Calculated properties

When Rb2TlSb3 (R3m, #160) is calculated with HSEsol, the cell volume (hexagonal axes) is 643.1 Å³ and the number of atoms in the cell is 18. When cinnabar CdTe (P3_121, #152) is calculated with rMS-RPBEl, the cell volume is 190.6 Å³ and the number of formula units Z is 3. When BaAuSn (Imm2, #44) is calculated with r²SCAN (remark: doubtful: two programs disagree under PBEsol), the cell volume is 352.5 Å³, the number of formula units Z is 4 and the volume per atom is 29.37 Å³. When Hf2ZrTiS8 (Pm, #6) is calculated with rev-vdW-DF2, the cell volume (12 atoms) is 255.6 Å³ and the volume per atom is 21.30 Å³. We ran DFT-LDA on IrCu3Al3 (R3m, #160) and found that its cell volume (hexagonal axes, Z = 3) is 272.1 Å³. When TiS2 (P6_3/mmc, #194) is calculated with rev-vdW-DF2, the cell volume (Z = 2) is 113.9 Å³ and the volume per atom is 18.98 Å³. When In2Ga2SSe3 (R3m, #160) is calculated with DFT-LDA, the cell volume (hexagonal axes) is 600.3 Å³ and the number of formula units Z is 3. When CuFeO(AsO4) (Pnma, #62) is calculated with r²SCAN, the cell volume is 377.9 Å³ and the number of formula units Z is 4. We ran HSE on Hf2N2Te (C2/c, #15) and found that its cell volume (Z = 4) is 374.0 Å³ and its volume per atom is 18.70 Å³. When Sn2AlNbO6 (Pmm2, #25) is calculated with GGA-PBEsol (remark: doubtful: it relaxed to a cell whose proportions differ from the given one's by over 8%), the cell volume is 122.5 Å³, the number of formula units Z is 1 and the volume per atom is 12.25 Å³. When Ga4Se3S (P6_3mc, #186) is calculated with rVV10, the cell volume is 397.8 Å³ and the number of formula units Z is 2. When GaScIn2N4 (C2/m, #12) is calculated with r²SCAN+D3(BJ)-ATM, the cell volume is 183.4 Å³, the number of atoms in the cell is 16 and the volume per atom is 11.46 Å³.